Calculated properties

crystal  space group  case  functional  remark  result
C24H30Cl2N2O6  P-1  -  r2SCAN with spin–orbit coupling  -  energy separation of the spin-split valence bands 0.00 meV; linear-in-k valence-band spin-splitting parameter 0.00 eV Å; SOC-induced conduction-band spin splitting 0.00 meV; conduction-band spin-splitting coefficient α 0.00 eV Å
LiTl(100)/tetragonal YSi₂(001) junction  -  -  r2SCAN+rVV10  -  work per unit area to separate the interface into two free surfaces 1.23 J/m^2; shortest interatomic distance across the interface 2.41 Å; contact potential difference -1.81 eV
Tl₂TiF₆  P3̄m1  conduction electrons  HSE06 with spin–orbit coupling  The electrons are so heavy that they may hop rather than move in bands, which the calculation assumes  (PF/τ)_max (300 K) 12 ×10¹⁰ W/(m K² s); (PF/τ)_max (600 K) 9.1 ×10¹⁰ W/(m K² s); (PF/τ)_max (900 K) 6.6 ×10¹⁰ W/(m K² s)
Na3VOS3  Cmc21  -  r2SCAN meta-GGA  -  square root of the per-axis mean-square displacement (MSD) of Na at 0 K 0.076 Å; square root of the per-axis mean-square displacement (MSD) of V at 0 K 0.045 Å; square root of the per-axis mean-square displacement (MSD) of O at 0 K 0.064 Å; square root of the per-axis mean-square displacement (MSD) of S at 0 K 0.062 Å
double perovskite LiBa₂ReO₆  -  conduction electrons  HSE06 with spin–orbit coupling  -  (PF/τ)_max (300 K) 13 ×10¹⁰ W/(m K² s); (PF/τ)_max (600 K) 31 ×10¹⁰ W/(m K² s); (PF/τ)_max (900 K) 40 ×10¹⁰ W/(m K² s)
Mg₆Rh₅Ir  Immm  -  r2SCAN meta-GGA  -  reflectivity (450 nm) 50 %; reflectivity (550 nm) 53 %; reflectivity (633 nm) 60 %; reflectivity (650 nm) 61 %
Rb₂PbCl₆  Fm3̄m  conduction electrons  r2SCAN with spin–orbit coupling  -  thermopower at 300 K for a doping level of 1e+18 cm⁻³ -379 μV/K; thermopower at 300 K for a doping level of 1e+19 cm⁻³ -191 μV/K; thermopower at 300 K for a doping level of 1e+20 cm⁻³ -59 μV/K
CuNi₂TeO₆  P1  -  r2SCAN+U  -  shear elastic modulus 66.7 GPa; modulus of elasticity 177 GPa; lateral contraction ratio ν 0.33; crystallographic density Dx 6.37 g/cc; K 166 GPa; universal anisotropy index A^U 0.46